First-principles data

self-consistent phonons (a learned potential corrected by r2SCAN+rVV10, on DFT's structure as the potential relaxed it when warm) run on Mg5Pd5Sb (P3m1), temperature: 300 finished: S_vib (300 K, SCPH, r2SCAN-corrected MLIP) = 364 J/(mol K), SCPH stabilisation temperature with a machine-learned force field corrected to the r2SCAN level = 0.0 K, σ^A (300 K, SCPH, r2SCAN-corrected MLIP, no zero-point motion) = 0.21
self-consistent phonons (a learned potential corrected by r2SCAN, on DFT's structure as the potential relaxed it when warm) run on Tl2PbO4 (Fd-3m), temperature: 300 finished: S_vib (300 K, SCPH, r2SCAN-corrected MLIP) = 213.5 J/(mol K), SCPH stabilisation temperature with a machine-learned force field corrected to the r2SCAN level = 0.0 K, σ^A (300 K, SCPH, r2SCAN-corrected MLIP, no zero-point motion) = 0.33
self-consistent phonons (a learned potential corrected by r2SCAN, on DFT's structure as the potential relaxed it when warm) run on ordered Ge0.5Si0.5 (P63mc), temperature: 300 finished: S_vib (300 K, SCPH, r2SCAN-corrected MLIP) = 24.9 J/(mol K), SCPH stabilisation temperature with a machine-learned force field corrected to the r2SCAN level = 0.0 K, σ^A (300 K, SCPH, r2SCAN-corrected MLIP, no zero-point motion) = 0.14
self-consistent phonons (a learned potential corrected by r2SCAN, on DFT's structure as the potential relaxed it when warm) run on Li13Ag3 (Pm-3m), temperature: 300 finished: S_vib (300 K, SCPH, r2SCAN-corrected MLIP) = 475 J/(mol K), SCPH stabilisation temperature with a machine-learned force field corrected to the r2SCAN level = 110 K, σ^A (300 K, SCPH, r2SCAN-corrected MLIP, no zero-point motion) = 0.34
self-consistent phonons (a learned potential corrected by r2SCAN, on DFT's structure as the potential relaxed it when warm) run on Zr3AlC2 MAX phase, temperature: 300 finished: S_vib (300 K, SCPH, r2SCAN-corrected MLIP) = 128.4 J/(mol K), SCPH stabilisation temperature with a machine-learned force field corrected to the r2SCAN level = 0.0 K, σ^A (300 K, SCPH, r2SCAN-corrected MLIP, no zero-point motion) = 0.14